Calculated properties

GGA-PBEsol predicts that trigonal Ni12 Si7 Zr2 (P-3, no. 147) has a conventional cell volume (21 atoms) of 254.2 Å³. r²SCAN predicts that orthorhombic Ba1 Cr1 N2 (Cmce, no. 64) has a volume of the conventional unit cell of 519.4 Å³ and a number of atoms in the cell of 32. r²SCAN predicts that hexagonal Ag1 Nb1 Ru1 (P6_3/mmc, no. 194) has a conventional cell volume (6 atoms) of 97.13 Å³. BEEF-vdW predicts that CuTlO2 (R-3m) has a unit cell volume (hexagonal axes, Z = 3) of 197.0 Å³. r²SCAN predicts that CrN2 (P-6m2) has a cell volume V (3 atoms) of 23.34 Å³. PET-OMat-S (machine-learned potential) gives Rb2LiBi (Cmcm) a volume of the unit cell (Z = 4) of 683.1 Å³. r²SCANh gives monoclinic Bi1 O40 Re1 Ta7 V7 (Cm, no. 8) a unit-cell volume of 1814 Å³ and a number of formula units Z of 2. r²SCAN+rVV10 gives trigonal N3 Ta1 W1 Zn1 (P3m1, no. 156) a unit cell volume of 67.32 Å³ and a number of atoms in the cell of 6. optPBE-vdW predicts that monoclinic Nb1 S1 Se2 Sn2 Te3 (Cm, no. 8) has a volume of the conventional unit cell (Z = 2) of 549.8 Å³. GGA-PBEsol gives rhombohedral As1 Cd1 In1 S1 (R3m, no. 160) a cell volume V (hexagonal axes, 12 atoms) of 318.2 Å³. GGA-PBEsol gives cubic Ag7 Ir1 (Fm-3m, no. 225) a conventional cell volume (Z = 4) of 518.2 Å³. r²SCAN predicts that monoclinic Cr1 Mn1 Sc1 Se4 (P2/m, no. 10) has a unit-cell volume (Z = 1) of 149.7 Å³. DFT-LDA predicts that rhombohedral Ni1 Si4 Ti1 (R-3m, no. 166) has a volume of the unit cell (hexagonal axes, Z = 3) of 254.3 Å³. BLYP gives Heusler TiCo2Sn (Fm-3m) a unit cell volume (Z = 4) of 235.9 Å³. GGA-PBE predicts that rhombohedral NaNbO3 (R3c, no. 161) has a volume of the unit cell (hexagonal axes) of 370.9 Å³ and a number of formula units Z of 6. GGA-PBEsol predicts that Nb5Fe (Cmmm) has a unit cell volume of 194.4 Å³ and a number of formula units Z of 2. HISS gives rhombohedral Bi1 O12 Y6 (R-3, no. 148) a unit cell volume (hexagonal axes, 57 atoms) of 781.2 Å³ and a volume per atom of 13.71 Å³. PBE+D3(BJ) predicts that trigonal Nb1 Se4 W1 (P-3m1, no. 164) has a unit cell volume (Z = 2) of 246.0 Å³ and a volume per atom of 20.50 Å³. PET-MAD-S 1.6+D3(BJ) (machine-learned potential) gives orthorhombic S1 Se1 Te2 Zn4 (Aem2, no. 39) a cell volume V of 772.0 Å³, a number of formula units Z of 4 and a volume per atom of 24.12 Å³. r²SCAN gives tetragonal B1 Cu2 Ga1 O4 (I-4, no. 82) a cell volume of 156.0 Å³ and a number of atoms in the cell of 16. PET-OMat-S (machine-learned potential) predicts that Ag7Pt2 (I4/mmm) has a conventional cell volume (Z = 2) of 308.4 Å³ and a volume per atom of 17.13 Å³. DFT-LDA predicts that tetragonal ordered PbSe0.5Te0.5 (P4/mmm, no. 123) has a unit-cell volume (4 atoms) of 119.5 Å³. SevenNet-0 (machine-learned potential) predicts that monoclinic Ge2 Sb2 Se2 Te3 (Cm, no. 8) has a conventional cell volume of 557.9 Å³ and a number of formula units Z of 2. r²SCAN gives trigonal Bi1 O6 Os1 Tc1 (P-31c, no. 163) a volume of the conventional unit cell (Z = 2) of 235.1 Å³.